Calculated properties

V5PtC2 [Immm] by HSE06 => cell volume V (Z = 2) 180.1 Å³
VTaZrO6 [P42nm] by r²SCAN+U => cell volume V (18 atoms) 210.4 Å³